Computed values

Formula & Symmetry & Method & Remark & Result & measured \\
\hline
As$_{3}$SI$_{7}$ & Cm, No. 8 & r2SCAN+rVV10 & - & energy above the ground-state hull 35 meV/atom; cohesive energy per atom 2.20 eV/atom; density ρ 4.94 g/cm^3; ΔH$_{f}$ (incl. SOC) -0.157 eV/atom & - \\
InPu$_{2}$Br$_{6}$ & P-31m, No. 162 & r2SCAN+U & - & energy above the ground-state hull 56 meV/atom; density ρ 5.10 g/cm^3 & - \\
NaSrTbCl$_{6}$ & P-31c, No. 163 & r2SCAN+rVV10 & 4f levels left out & energy above the ground-state hull 30 meV/atom; density ρ 3.13 g/cm^3 & - \\
Cs$_{2}$MoBr$_{2}$F$_{4}$ & I4/mmm, No. 139 & r2SCAN+U+rVV10 & - & energy above the ground-state hull 10 meV/atom; density ρ 4.47 g/cm^3 & - \\
Ba$_{2}$Cu$_{2}$TeSF$_{2}$ & P4mm, No. 99 & r²SCAN & - & energy above the ground-state hull 20 meV/atom; cohesive energy per atom 4.55 eV/atom; density ρ 5.91 g/cm^3; ΔH$_{f}$ (incl. SOC) -2.189 eV/atom & - \\
In2S3 & Cmc21 & r2SCAN+rVV10 & - & energy above the ground-state hull 20 meV/atom; cohesive energy per atom 3.66 eV/atom; density ρ 4.54 g/cm^3 & In2S3 (I41/amd): cohesive energy = 3.45 eV per atom (heats of formation); In2S3 (β, I41/amd): density = 4.61 g/cm³ \\
CsYScI$_{6}$ & C2, No. 5 & r2SCAN+rVV10 & - & energy above the ground-state hull 61 meV/atom; cohesive energy per atom 3.52 eV/atom; density ρ 3.98 g/cm^3; ΔH$_{f}$ (incl. SOC) -1.498 eV/atom & - \\
SrPbCdO$_{2}$Cl$_{2}$ & Cm, No. 8 & r²SCAN & - & energy above the ground-state hull 15 meV/atom; cohesive energy per atom 3.93 eV/atom; density ρ 5.59 g/cm^3; ΔH$_{f}$ (incl. SOC) -1.894 eV/atom & - \\
Cd$_{2}$P$_{2}$Se$_{6}$ (cadmium phosphorus triselenide) & R-3, No. 148 & r2SCAN+rVV10 & - & energy above the ground-state hull 0.0 meV/atom; cohesive energy per atom 3.01 eV/atom; density ρ 5.09 g/cm^3 & density = 5.2 g/cm³ (rhombohedral, calculated from X-ray cell) \\
CsRbK2OBr2 & I4mm & r2SCAN+rVV10 & - & energy above the ground-state hull 4 meV/atom; cohesive energy per atom 3.00 eV/atom; density ρ 3.35 g/cm^3 & - \\
Dy$_{2}$Cu(SO$_{4}$)$_{2}$(TeO$_{3}$)$_{2}$ & P-1, No. 2 & r²SCAN & 4f levels left out & energy above the ground-state hull 0.0 meV/atom; density ρ 5.54 g/cm^3; M$_{tot}$ (excl. 4f) 0.00 μB per formula unit; ΔH$_{f}$ (incl. SOC) -1.989 eV/atom & - \\
Ag$_{4}$MgMo$_{2}$Te$_{8}$O$_{24}$ & P1, No. 1 & r2SCAN+U & - & energy above the ground-state hull 60 meV/atom; density ρ 5.99 g/cm^3; ΔH$_{f}$ (incl. SOC) -1.233 eV/atom & - \\
Cs$_{2}$Mn$_{3}$S$_{4}$ & Ibam, No. 72 & r2SCAN+rVV10 & - & energy above the ground-state hull 0.0 meV/atom; cohesive energy per atom 4.04 eV/atom; density ρ 4.00 g/cm^3 & density = 3.86 g/cm³ (orthorhombic, single crystal, X-ray) \\
RbAgCdBr$_{4}$ & P2$_{1}$/m, No. 11 & r2SCAN+rVV10 & - & energy above the ground-state hull 72 meV/atom; cohesive energy per atom 2.71 eV/atom; density ρ 4.70 g/cm^3 & - \\
Cs$_{2}$MnAuBr$_{6}$ & I4/mmm, No. 139 & r2SCAN+U+rVV10 & - & energy above the ground-state hull 63 meV/atom; density ρ 5.19 g/cm^3; ΔH$_{f}$ (incl. SOC) -1.265 eV/atom & - \\
C$_{22}$H$_{8}$F$_{14}$N$_{2}$O$_{4}$ & P-1, No. 2 & r2SCAN+rVV10 & - & energy above the ground-state hull 204 meV/atom; cohesive energy per atom 5.25 eV/atom; density ρ 2.10 g/cm^3 & - \\
Sr$_{2}$CaPbBr$_{8}$ & P2/m, No. 10 & r2SCAN+rVV10 & - & energy above the ground-state hull 42 meV/atom; cohesive energy per atom 3.76 eV/atom; density ρ 4.13 g/cm^3; ΔH$_{f}$ (incl. SOC) -1.981 eV/atom & - \\
LiYS$_{2}$ & R-3m, No. 166 & r²SCAN & - & energy above the ground-state hull 0.0 meV/atom; cohesive energy per atom 5.02 eV/atom; density ρ 3.25 g/cm^3 & - \\
TlC6OF5 & P-1 & r2SCAN+rVV10 & - & energy above the ground-state hull 357 meV/atom; cohesive energy per atom 5.18 eV/atom; density ρ 3.89 g/cm^3; ΔH$_{f}$ (incl. SOC) -0.863 eV/atom & - \\
Pb$_{2}$As$_{3}$O$_{6}$Cl & Pnma, No. 62 & r2SCAN+rVV10 & - & energy above the ground-state hull 0.0 meV/atom; cohesive energy per atom 4.22 eV/atom; density ρ 6.08 g/cm^3; ΔH$_{f}$ (incl. SOC) -1.346 eV/atom & - \\
CsTlCdCl6 & P312 & r2SCAN+rVV10 & - & energy above the ground-state hull 34 meV/atom; cohesive energy per atom 2.81 eV/atom; density ρ 3.61 g/cm^3; ΔH$_{f}$ (incl. SOC) -1.424 eV/atom & - \\
Na$_{3}$GaCr$_{2}$O$_{6}$ & C2/m, No. 12 & r2SCAN+U & - & energy above the ground-state hull 7 meV/atom; density ρ 4.60 g/cm^3 & - \\
C$_{24}$H$_{30}$O$_{18}$P$_{6}$Tb$_{2}$ & P-1, No. 2 & r2SCAN+rVV10 & 4f levels left out & energy above the ground-state hull 87 meV/atom; density ρ 2.25 g/cm^3 & - \\
monoclinic lithium iron(III) phosphate & - & r2SCAN+U & - & energy above the ground-state hull 0.0 meV/atom; density ρ 3.12 g/cm^3 & - \\